Simulation summary

We ran r2SCAN on 3C-aluminum nitride and found that its p-type Fermi level limit above E_v is 0.33 eV and its E_CBM − E_pin for n-type doping is -1.63 eV.
We ran the study of doping limits (r²SCAN, against HSE06's band edges) on chalcopyrite magnesium silicon phosphide and found that its p-type Fermi level limit above E_v is 0.27 eV, its E_CBM − E_pin for n-type doping is -0.42 eV and its higher of the two doping limits, each measured into the gap from its band edge is 0.27 eV.
We ran the study of doping limits (r²SCAN+rVV10, against HSE06's band edges) on Li3NbSe4 in P-43m and found that its p-type Fermi level limit above E_v is 0.94 eV, its E_CBM − E_pin for n-type doping is 0.62 eV and its lesser of the p-type doping limit above E_V and the n-type doping limit below E_C is 0.62 eV.